Computed values

crystal	space group	case	method	remark	result
Ca3Al2TiSi3O13F2	P-1, triclinic	-	r²SCAN	-	electron occupation of the 2p subshell per oxygen atom 5.2; DOS-weighted average of E − E_VBM over occupied O 2p states -2.23 eV; electron occupation of the 2p subshell per fluorine atom 5.7; DOS-weighted average of E − E_VBM over occupied F 2p states -5.20 eV
Ba5Re3O15F	P63cm, hexagonal	-	HSE	-	theoretical band-gap energy 4.07 eV
Ba3Cu11	Immm	-	r²SCAN	-	ΔEf 0.02 eV per atom
monoclinic zirconia	-	La_Zr-Al_Zr associate	HSE	the host may rearrange around Al_Zr–La_Zr(0)	pair binding energy for neutral pair from neutral constituents (positive = bound) 2.06 eV
C12H7Cl3	Cc	-	r²SCAN	-	bandgap (r2SCAN, SOC not included) 3.34 eV
B2AsP	P-4m2, tetragonal	O_P	r²SCAN with HSE06 band edges	-	number of unpaired electrons per defect of charge +1 0.00; number of unpaired electrons per defect of charge 0 1
NiTi4S8	C2/m, monoclinic	-	r²SCAN	-	modulus of rigidity (G) 47 GPa; Young's modulus 113 GPa
Lu2CCl2	R-3m	at 1.5 GPa	SevenNet-l3i5+D3(BJ) (machine-learned potential)	-	volume per atom 19.5 A^3/atom
amorphous As38Se36Te26	-	-	r²SCAN+rVV10	a learned potential made the glass	density 4.830 g cm⁻³; Young's modulus 16.202 GPa; mean coordination 2.417; average bond distance 2.524 Å; formation energy per atom (E_form) 0.029 eV per atom
Sr2PtAl	R3m	+2% uniaxial strain along [11-20], other dimensions held	MACE-MPA-0 (machine-learned potential)	-	min. optical phonon freq. at Γ (imag. as negative) 74.00 cm-1
Sc2Co3Si	P63/mmc, hexagonal	-	r²SCAN	-	logarithmic volume derivative of the magnetic moment 1.89; incompressibility K 136 GPa
Rb2EuF6	P-3m1, trigonal	-	r²SCAN	-	distance between the nearest europium and fluorine atoms 2.13 Å; distance between the nearest rubidium and fluorine atoms 2.88 Å
orthorhombic sodium amide(1 1 1) surface	-	outermost layer H, subsurface H and N, from the bulk band edges	r²SCAN	-	surface ionisation energy 4.40 eV
ordered CaMgGe0.5Si0.5	P4mm, tetragonal	N_Ge, at the allowed chemical potentials that minimize its formation energy	r²SCAN with HSE06 band edges	-	formation energy at the VBM for charge state +1 1.41 eV; formation energy at the VBM for charge state 0 1.77 eV
Rh2AgSi(1 1 0) surface	P4/mmm, tetragonal	slab thickness = 6.1 Å	MACE-MPA-0 (machine-learned potential)	-	E_surf 1.54 J m⁻²
ZrNbP	Pnma	(210) surface, ending in P over Zr	r²SCAN	-	electron work function 3.89 eV
R-3m SrCN2(11-20) on I-42d CuInSe2(101), fit 2	-	-	r²SCAN+rVV10 with HSE06 band edges	-	Ev(SrCN2) - Ev(CuInSe2) -1.23 eV; Ec(SrCN2) - Ec(CuInSe2) 2.43 eV
CsScCl2F2	P4/mmm, tetragonal	-	r²SCAN+rVV10 shifted to the HSE06 gap	-	direct optical absorption onset E_onset at 1 μm⁻¹ 6.23 eV; theoretical absorption onset relative to the band gap 0.05 eV; direct optical absorption onset E_onset at 10 μm⁻¹ 6.29 eV; α at 589 nm (direct transitions only) 0.00 per μm; η_max of an ideal 0.5 μm thick solar cell (direct transitions only) 0.0 %
CsNaCd3O4	Cm, monoclinic	-	r²SCAN+SOC	-	spin splitting of the valence band 0.00 meV; k-linear spin-splitting coefficient of the valence band 0.07 eV Å; conduction-band spin splitting Δc 0.00 meV
Ba2P7Br	P21/m	-	HSE	-	theoretical band-gap energy 2.17 eV
FeZr2S4	Cm	-	r²SCAN and PBEsol+U	signs depend on the cell's orientation	piezoelectric charge constant (d31) -5.9 pC/N; piezoelectric charge constant (d32) 1.4 pC/N; piezoelectric charge constant (d33) 7.1 pC/N; piezoelectric charge constant (d35) -1.3 pC/N
cubic calcium fluoride	-	H_i-V_F associate	HSE	the atom fills the vacancy	(0/+2) charge transition level above the VBM 4.77 eV; (0/+2) charge transition level below the CBM 4.68 eV
CuGaSe2(103) on Ag2O3(010)	-	-	r²SCAN+rVV10 with HSE06 band edges	-	Ev(CuGaSe2) - Ev(Ag2O3) 1.12 eV; Ec(CuGaSe2) - Ec(Ag2O3) 0.78 eV
P2/c ScTaO4(010) on Fm-3m PbTe(111)	-	-	r²SCAN+rVV10	-	work of separation W_sep 0.36 J m⁻²; shortest nearest-neighbor distance across the interface 2.46 Å; dipole potential step across the interface 0.00 eV
BiGa3Te2	I4/mmm, tetragonal	face: (1 1 0)	RPBE	on (110)	potential of zero charge (RPBE) -0.38 V; EDL capacitance calculated with the RPBE functional 14.0 μF/cm²
La3BiO2	I4/mmm, tetragonal	-	r²SCAN	-	ΔEf -2.42 eV per atom
C14H14AgN5O3	P2/c, monoclinic	-	r²SCAN+SOC	-	spin splitting of the valence band 0.00 meV; k-linear spin-splitting coefficient of the valence band 0.00 eV Å; conduction-band spin splitting Δc 0.00 meV; spin-splitting coefficient αCB 0.00 eV Å
Sc2Ir5GaSi2	P4/mbm, tetragonal	-	r²SCAN	-	bulk resistivity times mean free path along the axis where the product is largest 72.4 ×10⁻¹⁶ Ω m²
potassium tetrafluoroaluminate	P4/mbm, tetragonal	-	HSE	-	ion-clamped dielectric constant 1.91; index of refraction 1.38; optical anisotropy Δn 0.010; reflectivity below the band gap 0.026; electronic polarizability volume 4.32 Å³ per formula unit
ScMgSi	Pnma	-	r²SCAN	-	on-site magnetic moment m_Sc 0.15 μ_B
Sr5IrSnN2	P4/mmm, tetragonal	-	r²SCAN+rVV10	-	unsigned on-site spin magnetic moment (Ir, w/ SOC) 0.65 μ_B; unsigned on-site spin magnetic moment (N, w/ SOC) 0.27 μ_B
Co3PdN	Pm-3m, cubic	-	HSE	-	bulk modulus B 199 GPa